compound  space group  case  theory  remark  binding energy for (N_O–Vac_O)^•••• from N_O^•• + Vac_O^•• (energy released on pairing) [eV]
hexagonal lanthanum sesquioxide  P-3m1, No. 164  N-vacancy pair (NO–VO)  r2SCAN  the host may rearrange around N_O(+2); a level of N_O–v_O may be missing  -0.28